First-principles data

Task: estimate the r2SCAN+rVV10 result for tetragonal LaScSb [P4/nmm].
Answer: formation energy per atom -1.0 eV per atom